Computed values

DFT (r2SCAN) run on Ge1 Mn1 O3 [Pm3̄m] finished: magnetic moment = 0.00 μB per atom
DFT (r2SCAN) run on BaSrHfZrO6 [F-43m] finished: magnetic moment = 0.00 μB per atom
DFT (r2SCAN) run on In1 Mg1 Pb2 [P4/mmm] finished: magnetic moment = 0.00 μB per atom
DFT (r2SCAN) run on BaCu2SiP3 [Ama2] finished: magnetic moment = 0.00 μB per atom
DFT (PBE) run on Ce1 In2 Pt1 [Cmcm] finished: magnetic moment = 0.00 μB per atom
DFT (r2SCAN) run on Li1 Sb1 Sn1 [P4/nmm] finished: magnetic moment = 0.00 μB per atom
DFT (r2SCAN) run on Ni8 Sc1 Sn4 Tm3 [Pm3̄m] (remark: 4f moments left out) finished: magnetic moment = 0.00 μB per atom
DFT (r2SCAN) run on Bi1 F5 Mn1 Sr3 [P4/nmm] finished: magnetic moment = 0.00 μB per atom
r2SCAN+rVV10 run on Br3 Sn1 [R3̄] finished: magnetic moment = 0.00 μB per atom
r2SCAN+rVV10 run on Cl6 Cs1 Ge1 Sb1 [R3] finished: magnetic moment = 0.00 μB per atom
DFT (r2SCAN) run on Pt1 Si1 Y1 [Pnma] finished: magnetic moment = 0.00 μB per atom
DFT (PBEsol) run on As4 Sr2 Y5 [P3̄m1] finished: magnetic moment = 0.00 μB per atom
DFT (r2SCAN) run on Ca1 Cu1 H1 [Cmcm] finished: magnetic moment = 0.00 μB per atom
r2SCAN+U run on Cr1 Fe1 Ga1 Mn3 O8 [R3m] finished: magnetic moment = 0.86 μB per atom
DFT (r2SCAN) run on Cs2CdPdCl6 [Fm-3m] finished: magnetic moment = 0.00 μB per atom
DFT (r2SCAN) run on Mn4B [I4/mcm] (remark: the magnetic order is undecided) finished: magnetic moment = 0.10 μB per atom
DFT (r2SCAN) run on Na2TlTaSe4 [Fmm2] finished: magnetic moment = 0.00 μB per atom
DFT (r2SCAN) run on Cs1 Np1 O6 Sr2 [R3m] finished: magnetic moment = 0.00 μB per atom
r2SCAN+rVV10 run on Au4 Hg2 S3 Se1 [P2₁] finished: magnetic moment = 0.00 μB per atom
DFT (r2SCAN) run on Pb1 Pt1 Sr1 [Pnma] finished: magnetic moment = 0.00 μB per atom
DFT (r2SCAN) run on Be2 H6 Mg1 [C2/c] finished: magnetic moment = 0.00 μB per atom
hybrid DFT (HSE06) run on Cd1 F6 Pb2 [Immm] finished: magnetic moment = 0.00 μB per atom
r2SCAN+U run on Mn5 O8 [R3̄m] finished: magnetic moment = 1.00 μB per atom
r2SCAN+U run on Fe3 Li4 O8 [P4₃32] finished: magnetic moment = 0.00 μB per atom